Simulation summary

CaPrMn4O7 in #5 was studied in PBE+U, where its unit cell volume (Z = 2) equals 377.5 Å³.
RuIrO3 in #11 was studied in r2SCAN meta-GGA, where its volume of the unit cell (Z = 8) equals 479.2 Å³.
Within r2SCAN meta-GGA, Ba3Zn5 in #12 is found to have a unit-cell volume of 911.4 Å³ and a number of atoms in the cell of 32.
EuGa2Te4 in #66 was studied in r2SCAN meta-GGA, where its unit cell volume equals 920.4 Å³ and its number of atoms in the cell equals 28.
Sr2AgO3 in Immm was studied in r2SCAN meta-GGA, where its unit cell volume (12 atoms) equals 187.9 Å³.
Within PET-OMat-S (machine-learned potential), Mn2PdNi5 in Pmmm is found to have a conventional cell volume (8 atoms) of 95.27 Å³ and a volume per atom of 11.91 Å³.
Within PET-MAD-S 1.6 (machine-learned potential), In5P2Sb3 in #71 is found to have a volume of the conventional unit cell of 501.3 Å³, a number of formula units Z of 2 and a volume per atom of 25.07 Å³.
Within r2SCAN meta-GGA, Lu2MoO6 in #142 is found to have a volume of the conventional unit cell (72 atoms) of 882.0 Å³ and a volume per atom of 12.25 Å³.
Within r2SCAN+D3(BJ), Cs2PdTeSe in #26 is found to have a unit-cell volume of 346.6 Å³ and a number of atoms in the cell of 10.
Within r2SCAN+rVV10, C12H11N3O5 in #4 is found to have a unit cell volume (62 atoms) of 574.1 Å³.
SnGe2SiO8 in #25 was studied in DFT (PBEsol), where its volume of the unit cell equals 234.2 Å³ and its number of formula units Z equals 2.
CuIn2 in Cmmm was studied in DFT (PBEsol), where its unit-cell volume (12 atoms) equals 236.1 Å³ and its volume per atom equals 19.67 Å³.
Within r2SCAN+rVV10, K4OBrCl in #63 is found to have a unit cell volume (Z = 4) of 824.3 Å³ and a volume per atom of 29.44 Å³.
Mg2CrMoO8 in #38 was studied in PBE+U, where its conventional cell volume (24 atoms) equals 317.9 Å³.
ZrHfO4 in P21212 was studied in DFT (PBE), where its conventional cell volume (12 atoms) equals 150.9 Å³.
Within r2SCAN+rVV10, Tl4CdBr6 in #128 is found to have a volume of the unit cell of 681.6 Å³ and a number of atoms in the cell of 22.
Within DFT (PBEsol), zirconium monosilicide (ZrSi) in #216 is found to have a volume of the unit cell of 217.6 Å³ and a number of formula units Z of 4.
Within PET-OMat-S (machine-learned potential), Ru3Ni2 in Cmmm is found to have a unit cell volume of 126.9 Å³ and a number of formula units Z of 2.
NiMgGe in #129 was studied in DFT (PBEsol), where its unit-cell volume (6 atoms) equals 92.77 Å³ and its volume per atom equals 15.46 Å³.
Within optB88-vdW, ZrAuIn2 in #123 is found to have a unit cell volume of 83.88 Å³, a number of formula units Z of 1 and a volume per atom of 20.97 Å³.
KMgBr3 in #148 was studied in r2SCAN meta-GGA, where its cell volume (hexagonal axes) equals 955.8 Å³ and its number of atoms in the cell equals 30.
Within r2SCAN+rVV10, RaAc5Sb2Te4 in P4/mmm is found to have a cell volume V of 467.6 Å³ and a number of formula units Z of 1.
Within r2SCAN meta-GGA, Hf3AuC2 in #194 is found to have a volume of the unit cell of 181.2 Å³ and a number of formula units Z of 2.
Within r2SCAN+rVV10, KHfPS5 in C2/m is found to have a unit cell volume (32 atoms) of 821.1 Å³.